Calculated properties

Formula & Space group & Functional & Result \\
\hline
Bi4Pd6O19 & I23 & r²SCAN & number of 6s electrons per bismuth atom in filled states 1.8; occupied Bi 6s band centre relative to EF -8.92 eV; number of 6p electrons per bismuth atom in filled states 1.2; occupied Bi 6p band centre relative to EF -3.59 eV; number of 4d electrons per palladium atom in filled states 7.8; occupied Pd 4d band centre relative to EF -4.14 eV \\
tetragonal Ca₂NiCu₃Ga₄ intermetallic & P4̄m2 & r²SCAN & number of 3d electrons per nickel atom in filled states 8.9; occupied Ni 3d band centre relative to EF -1.75 eV; number of 3d electrons per copper atom in filled states 9.7; occupied Cu 3d band centre relative to EF -3.39 eV; number of 4s electrons per gallium atom in filled states 1.4; occupied Ga 4s band centre relative to EF -6.41 eV \\
tetragonal platinum aluminum germanide PtAl₄Ge & P4/mmm & r²SCAN & number of 5d electrons per platinum atom in filled states 9.0; occupied Pt 5d band centre relative to EF -5.09 eV; number of 3p electrons per aluminum atom in filled states 2.0; occupied Al 3p band centre relative to EF -4.45 eV; number of 4s electrons per germanium atom in filled states 1.3; occupied Ge 4s band centre relative to EF -9.54 eV \\
trigonal Ta₃Mn₈Zn intermetallic & P3m1 & r²SCAN & number of 5d electrons per tantalum atom in filled states 4.2; occupied Ta 5d band centre relative to EF -2.23 eV; number of 3d electrons per manganese atom in filled states 5.8; occupied Mn 3d band centre relative to EF -2.69 eV; number of 3d electrons per zinc atom in filled states 9.9; occupied Zn 3d band centre relative to EF -7.11 eV \\
tetragonal ScTiSn intermetallic & P4/nmm & r²SCAN & number of 3d electrons per scandium atom in filled states 1.8; occupied Sc 3d band centre relative to EF -1.63 eV; number of 3d electrons per titanium atom in filled states 2.9; occupied Ti 3d band centre relative to EF -1.43 eV; number of 5s electrons per tin atom in filled states 1.4; occupied Sn 5s band centre relative to EF -7.93 eV \\
orthorhombic rhodium indium germanide Rh₂InGe & Pmmn & r²SCAN & number of 4d electrons per rhodium atom in filled states 8.4; occupied Rh 4d band centre relative to EF -2.44 eV; number of 5s electrons per indium atom in filled states 1.2; occupied In 5s band centre relative to EF -5.51 eV; number of 5p electrons per indium atom in filled states 1.8; occupied In 5p band centre relative to EF -3.00 eV \\
orthorhombic cesium platinum arsenide Cs₂PtAs & Amm2 & r²SCAN+rVV10 & number of 5p electrons per cesium atom in filled states 5.9; occupied Cs 5p band centre relative to EF -10.17 eV; number of 5d electrons per platinum atom in filled states 9.2; occupied Pt 5d band centre relative to EF -2.65 eV; number of 4s electrons per arsenic atom in filled states 1.7; occupied As 4s band centre relative to EF -10.80 eV \\
rhombohedral magnesium iron oxide Mg₃FeO₆ & R3̄ & r²SCAN+U & number of 3d electrons per iron atom in filled states 5.6; occupied Fe 3d band centre relative to EF -5.26 eV; number of 2p electrons per oxygen atom in filled states 5.1; occupied O 2p band centre relative to EF -2.13 eV \\